Calculated properties

| formula | symmetry | system | functional | result | measured |
|---|---|---|---|---|---|
| Pd$_{4}$Pt$_{3}$Cu$_{2}$ | No. 12 | - | r²SCAN | energy above the convex hull 13 meV per atom; E$_{coh}$ per atom 4.67 eV atom⁻¹; N(E$_{F}$) 1.02 per eV per atom; γ$_{band}$ 21.78 mJ/(mol K²); ρ 14.66 g cm⁻³; SOC-corrected formation energy -0.087 eV atom⁻¹ | - |
| MnCo$_{5}$Ga$_{6}$ | No. 71 | - | r²SCAN | energy above the convex hull 42 meV per atom; E$_{coh}$ per atom 3.83 eV atom⁻¹; N(E$_{F}$) 0.31 per eV per atom; γ$_{band}$ 8.9 mJ/(mol K²); ρ 8.82 g cm⁻³ | - |
| LaCoZn$_{3}$ | No. 221 | at 15 GPa | PBEsol+DMFT | electronic specific heat coefficient C$_{el}$/T 13.765 mJ/(mol K²) | - |
| MgIr$_{4}$Al$_{3}$ | No. 123 | - | r²SCAN | energy above the convex hull 0.0 meV per atom; E$_{coh}$ per atom 6.07 eV atom⁻¹; N(E$_{F}$) 0.13 per eV per atom; γ$_{band}$ 2.48 mJ/(mol K²); ρ 13.33 g cm⁻³; SOC-corrected formation energy -0.920 eV atom⁻¹ | - |
| Ni$_{3}$Cu$_{3}$Te | No. 12 | - | PET-OMat, harmonic, at constant volume, on a structure that the potential relaxed and DFT didn't | MLIP harmonic C$_{V}$(298 K) 164.5 J/(mol K) | - |
| CaLa$_{2}$Rh$_{4}$Sb$_{3}$ | No. 115 | - | r²SCAN | energy above the convex hull 38 meV per atom; E$_{coh}$ per atom 4.85 eV atom⁻¹; N(E$_{F}$) 0.51 per eV per atom; γ$_{band}$ 12.0 mJ/(mol K²); ρ 8.22 g cm⁻³; SOC-corrected formation energy -0.911 eV atom⁻¹ | - |
| Y$_{4}$NiCu$_{3}$ | No. 6 | - | r²SCAN | energy above the convex hull 0.0 meV per atom; E$_{coh}$ per atom 4.38 eV atom⁻¹; N(E$_{F}$) 0.58 per eV per atom; γ$_{band}$ 10.96 mJ/(mol K²); ρ 5.95 g cm⁻³ | - |
| Fe$_{5}$Si$_{3}$ | No. 65 | - | r²SCAN | energy above the convex hull 38 meV per atom; E$_{coh}$ per atom 4.87 eV atom⁻¹; N(E$_{F}$) 0.24 per eV per atom; γ$_{band}$ 4.48 mJ/(mol K²); ρ 7.24 g cm⁻³ | Fe5Si3 (P63/mcm): density = 6.474 g/cm³ (X-ray) |